First-principles data

Ba$_{2}$LaNbO$_{6}$ in I4/m by MACE-MPA-0+D3(BJ) (machine-learned potential) -> unit cell volume (20 atoms) 327.2 Å³
In$_{2}$GaAlTe$_{4}$ in C2 by DFT-PBEsol -> volume of the conventional unit cell 506.5 Å³, number of formula units Z 2
BeSn2ZnTe4 in P-1 by DFT-PBEsol -> cell volume (Z = 1) 203.3 Å³
Cd$_{5}$HgO$_{6}$ in C2/m by DFT-r2SCAN -> unit cell volume (Z = 2) 318.1 Å³
Ca$_{4}$SnTe$_{5}$ in I4/mmm by DFT-PBEsol -> cell volume V 625.2 Å³, number of formula units Z 2
Th$_{4}$CuAg$_{3}$As$_{4}$O$_{4}$ in I$\bar{4}$2m by DFT-PBEsol -> volume of the unit cell 552.6 Å³, number of atoms in the cell 32
Hg2SeTe in P4/mmm by MACE-MPA-0 (machine-learned potential) -> volume of the unit cell 108.5 Å³, number of formula units Z 1
La$_{2}$Rh$_{3}$ZnSi$_{4}$ in P$\bar{4}$m2 by DFT-r2SCAN -> unit cell volume 178.4 Å³, number of formula units Z 1, volume per atom 17.84 Å³